First-principles data

| compound | space group | system | method | remark | result |
|---|---|---|---|---|---|
| α-AgSbS2 | C2/c | holes | r2SCAN+SOC | - | Seebeck coefficient at 300 K (doping 1e+18 per cm³) 644 μV/K; Seebeck coefficient at 300 K (doping 1e+19 per cm³) 446 μV/K; Seebeck coefficient at 300 K (doping 1e+20 per cm³) 258 μV/K; Seebeck coefficient at 300 K (doping 1e+21 per cm³) 103 μV/K |
| InHgCuTe$_{3}$ | Cm | p-type carriers | HSE06+SOC | - | Seebeck coefficient at 300 K (doping 1e+18 per cm³) 389 μV/K; Seebeck coefficient at 300 K (doping 1e+19 per cm³) 209 μV/K; Seebeck coefficient at 300 K (doping 1e+20 per cm³) 86 μV/K; Seebeck coefficient at 300 K (doping 1e+21 per cm³) 31 μV/K |
| Ag3SeO3F3 | R3 | electrons | r2SCAN+SOC | The undoped crystal's own electrons and holes change the coefficient by 10 μV/K or more up to 10¹⁹ per cm³ at 300 K, up to 10²⁰ at 600 K and up to 10²⁰ at 900 K, and the second set's often at heavier doping and lower temperature too. Those values hang on the overlap, and on giving electrons and holes the same relaxation time. r2SCAN can close a real gap. HSE06 gives these bands a gap of 0.95 eV | Seebeck coefficient at 300 K (doping 1e+18 per cm³) -32 μV/K; Seebeck coefficient at 300 K (doping 1e+19 per cm³) -34 μV/K; Seebeck coefficient at 300 K (doping 1e+20 per cm³) -45 μV/K |
| SmKCs$_{2}$Cl$_{6}$ | Fm$\bar{3}$m | n-type carriers | HSE06 | - | Seebeck coefficient at 300 K (doping 1e+18 per cm³) -648 μV/K; Seebeck coefficient at 300 K (doping 1e+19 per cm³) -450 μV/K; Seebeck coefficient at 300 K (doping 1e+20 per cm³) -259 μV/K; Seebeck coefficient at 300 K (doping 1e+21 per cm³) -106 μV/K |